DFT results

| formula | symmetry | functional | remark | result |
|---|---|---|---|---|
| Cmcm LaRh(001) on Fm-3m SrO(100), fit 2 | - | r²SCAN+rVV10 with HSE06 band edges | this method failed a lab check: a barrier's change between two metals on one substrate | n-type barrier height 1.02 eV; p-type barrier height 3.75 eV |
| P₂Se₆Sn | R3, No. 146 | r²SCAN+rVV10 and r²SCAN | - | Raman shift of the strongest line 154 cm⁻¹; percent of the area under the Raman spectrum due to the strongest band 53; Raman efficiency dS/dΩ of the most intense line 19000 ×10⁻⁹ per cm per sr; total Raman scattering efficiency 35000 ×10⁻⁹ per cm per sr; average electronic permittivity εel 8.24 |
| NiPdSn₄ | P4/mmm, No. 123 | SevenNet-l3i5 (machine-learned potential) | - | elastic constant C44 9.60 GPa; ν_VRH 0.410; longitudinal sound velocity vl (polycrystalline) 3.417 km/s; vt (polycrystal) 1.337 km/s; ΘD (elastic) 160.6 K |
| Al₃Pt₄Ti | P4/mmm, No. 123 | r²SCAN+SOC | - | average volume per atom 15 A^3/atom |